Computed values

monoclinic Au3AlRh2S6 (space group C2/m, #12) by r2SCAN meta-GGA → conventional cell volume (24 atoms) 456.3 Å³, volume per atom 19.01 Å³
orthorhombic KCoNb2O7 (space group Pmc21, #26) by PBE+U → conventional cell volume 298.5 Å³, number of atoms in the cell 22
cubic ZrV4W (space group F-43m, #216) by HISS → conventional cell volume (24 atoms) 356.2 Å³
hcp Ni by MACE-MPA-0 (machine-learned potential) → conventional cell volume 21.79 Å³, number of atoms in the cell 2
Tc3Ni (space group Pm-3m) by r2SCAN meta-GGA → conventional cell volume 52.92 Å³, number of formula units Z 1, volume per atom 13.23 Å³
monoclinic CuPdTeO6 (space group C2/c, #15) by r2SCAN meta-GGA → conventional cell volume 401.8 Å³, number of formula units Z 4
Cd4SSeTe2 (space group Pm) by PET-MAD-S 1.6 (machine-learned potential) → conventional cell volume 248.1 Å³, number of atoms in the cell 8
cubic LaB6 (space group Pm-3m, #221) by PET-MAD-S 1.6 (machine-learned potential) → conventional cell volume (Z = 1) 72.63 Å³
hexagonal TiTa2B6 (space group P6/mmm, #191) by r2SCAN meta-GGA → conventional cell volume 80.19 Å³, number of atoms in the cell 9
hexagonal YRh3Ga2 (space group P6/mmm, #191) by r2SCAN meta-GGA → conventional cell volume 101.0 Å³, number of atoms in the cell 6
tetragonal Sr4Bi2Se (space group I4/mmm, #139) by HSE06 hybrid DFT → conventional cell volume 560.7 Å³, number of atoms in the cell 14
Sr6MgAg5 (space group Immm) by r2SCAN meta-GGA → conventional cell volume 735.8 Å³, number of formula units Z 2